Simulation summary

compound & space group & functional & remark & result \\
\hline
monoclinic AlGa2As3 & C2 & PBEsol & - & conventional cell volume (Z = 4) 552.2 Å³ \\
PbFCl-type SrFI & - & r²SCAN & - & conventional cell volume 166.4 Å³; number of atoms in the cell 6; volume per atom 27.74 Å³ \\
orthorhombic AlGaYLa & Amm2 & PBEsol & - & conventional cell volume (8 atoms) 206.4 Å³; volume per atom 25.80 Å³ \\
orthorhombic Cu4CdZnO6 & Pmm2 & LDA & - & conventional cell volume 121.7 Å³; number of formula units Z 1 \\
orthorhombic ZnK2Se2 & Ibam & r²SCAN0+SOC & - & conventional cell volume (20 atoms) 585.3 Å³ \\
monoclinic PbAg4SrO4 & C2 & MACE-MPA-0 (machine-learned potential) & - & conventional cell volume 379.6 Å³; number of formula units Z 2; volume per atom 18.98 Å³ \\
trigonal ZrHfBa2Te6 & P-3m1 & PBE & - & conventional cell volume 348.8 Å³; number of atoms in the cell 10; volume per atom 34.88 Å³ \\
Ca3YNi8 & R3m & r²SCAN & - & conventional cell volume (hexagonal axes, 36 atoms) 541.4 Å³; volume per atom 15.04 Å³ \\
orthorhombic PdPtSi2 & Pmc21 & PET-OMat-S (machine-learned potential) & - & conventional cell volume (8 atoms) 121.6 Å³; volume per atom 15.21 Å³ \\
tetragonal Bi4Sc5Se & I4/mmm & r²SCAN & - & conventional cell volume 517.0 Å³; number of formula units Z 2 \\
Ca2TiRuO6 & I4/m & r²SCAN & - & conventional cell volume 225.9 Å³; number of formula units Z 2 \\
cubic CdRhIrTi & F-43m & PBEsol & - & conventional cell volume 241.8 Å³; number of formula units Z 4; volume per atom 15.11 Å³ \\
monoclinic Sn22GdSbO48 & Cm & r²SCAN & - & conventional cell volume (Z = 2) 1758 Å³; volume per atom 12.21 Å³ \\
hexagonal Ni2ZrSb & P63/mmc & LDA & - & conventional cell volume (8 atoms) 121.3 Å³ \\
rhombohedral Ag6AsPO8 & R3 & MACE-MPA-0 (machine-learned potential) & - & conventional cell volume (hexagonal axes) 719.6 Å³; number of formula units Z 3 \\
monoclinic In3Ti4Hf2 & C2/m & r²SCAN & - & conventional cell volume (18 atoms) 357.1 Å³ \\
trigonal Cd2MgO3 & P3m1 & PBE & - & conventional cell volume (6 atoms) 91.62 Å³ \\
C5H6AgN3O2 & Fdd2 & r²SCAN+rVV10 & - & conventional cell volume 2962 Å³; number of atoms in the cell 272 \\
LaZrSbO6 & P312 & r²SCAN & - & conventional cell volume 130.8 Å³; number of formula units Z 1 \\
hexagonal MoHfN2 & P-6m2 & PET-OMat-S (machine-learned potential) & - & conventional cell volume 50.49 Å³; number of formula units Z 1; volume per atom 12.62 Å³ \\
monoclinic Mo3TiGe8 & Pm & PBEsol & - & conventional cell volume 188.1 Å³; number of formula units Z 1 \\
tetragonal ZnCdMg2O4 & P4/mmm & SevenNet-l3i5 (machine-learned potential) & - & conventional cell volume 88.40 Å³; number of formula units Z 1 \\
tetragonal Cr2La2O3Se2 & I4/mmm & r²SCAN & not the ground state & conventional cell volume (18 atoms) 317.3 Å³; volume per atom 17.63 Å³ \\
WTiSi2 & P-6m2 & PET-OMAD-S (machine-learned potential) & - & conventional cell volume 58.45 Å³; number of atoms in the cell 4 \\